Within GGA-PBE, the lead zirconium oxide PbZrO3 in #99 is found to have a unit cell volume (5 atoms) of 74.87 Å³ and a volume per atom of 14.97 Å³.

Within r²SCAN, the hafnium titanium iridium oxide Hf7Ti16IrO48 in #1 is found to have a unit cell volume of 821.5 Å³ and a number of formula units Z of 1.

Within r²SCAN+U, FeO in Ama2 is found to have a unit cell volume (Z = 8) of 189.4 Å³.

the strontium cadmium selenide SrCd3Se4 in #221 was studied in GGA-PBE, where its unit cell volume (8 atoms) equals 206.7 Å³.

Cd2Sn3S8 in R-3m was studied in r²SCAN+rVV10, where its unit cell volume (hexagonal axes, Z = 3) equals 899.0 Å³ and its volume per atom equals 23.05 Å³.

Within SevenNet-0 (machine-learned potential), Co2NiMn intermetallic in #139 (remark: doubtful: it relaxed to a cell whose proportions differ from the given one's by over 8%) is found to have a unit cell volume (Z = 2) of 87.93 Å³.

ZnAl2SnO5 in C2/m was studied in r²SCAN+rVV10, where its unit cell volume equals 816.5 Å³ and its number of formula units Z equals 8.

body-centered cubic K was studied in LDA, where its unit cell volume equals 116.9 Å³ and its number of atoms in the cell equals 2.

Within GGA-PBE, NaLaHfZrO6 in F-43m is found to have a unit cell volume (Z = 4) of 561.2 Å³.

Within HSE06+D3, Bi2H2ClI3 in #156 is found to have a unit cell volume (8 atoms) of 213.1 Å³ and a volume per atom of 26.64 Å³.

ordered Ga0.5Al0.5As in #115 was studied in GGA-PBEsol, where its unit cell volume (8 atoms) equals 182.6 Å³ and its volume per atom equals 22.82 Å³.

Within r²SCAN, AgIn in R-3m is found to have a unit cell volume (hexagonal axes) of 124.7 Å³ and a number of formula units Z of 3.